Calculated properties

PET-OMAD-S (machine-learned potential) run on tetragonal Be2TeS (P-4m2) finished: cell volume (4 atoms) = 71.75 Å³
r2SCAN+rVV10 run on K3NdSm2S6 (C2/m) finished: cell volume = 645.4 Å³, number of formula units Z = 2